- gamma-Ge3N4 (space group Fd-3m), -0.8% biaxial strain in the (110) plane: DFT (PBEsol) computed VBM–CBM gap 2.04 eV
- Ta₂NiO₄Se₂ (space group Cmmm): r2SCAN+rVV10 computed VBM–CBM gap 0.30 eV
- ScIn₂Te₄ (space group Imma): DFT (PBEsol) computed VBM–CBM gap 0.00 eV
- CsBaYCl₆ (space group P-31c): HSE06 hybrid DFT computed VBM–CBM gap 6.84 eV
- LiAu₂Zn₂ (space group C2/m): r2SCAN meta-GGA computed VBM–CBM gap 0.00 eV
- CsAuZnTe₂ (space group Cmme): GW (G0W0@PBE) computed VBM–CBM gap 2.25 eV
- Rb₄TlBr₅ (space group I4): DFT (PBEsol) computed VBM–CBM gap 3.67 eV
- In₅Sb₃Te₃ (space group Pmm2): HISS computed VBM–CBM gap 1.01 eV
- C₇H₆ClNO₂ (space group P-1): HSE06 hybrid DFT computed VBM–CBM gap 4.62 eV
- AcCoH6 (space group R-3m): HSE06 hybrid DFT computed VBM–CBM gap 3.59 eV
- TiPd4Sn (space group C2/m): HSE06 hybrid DFT computed VBM–CBM gap 0.00 eV
- SnSi₅ (space group P2/m), lattice fixed to that of GeSi₅: revM11 computed VBM–CBM gap 4.14 eV
- BaP₂ (space group P2₁/c): DD-r2SCANH with spin-orbit coupling computed VBM–CBM gap 1.27 eV
- CsTbCdSe₃ (space group Cmcm): HSE06 hybrid DFT (remark: 4f levels left out) computed VBM–CBM gap 3.10 eV [expt.: band gap = 2.67 eV (single crystal, (010) face)]
- Ba₂LaNb₀.₇₅Bi₀.₂₅O₆ (space group C2/m), configurationally random alloy: HSE06 hybrid DFT computed VBM–CBM gap 4.04 eV
- Ti₅O₉ (space group P-1): HSE06 hybrid DFT computed VBM–CBM gap 1.51 eV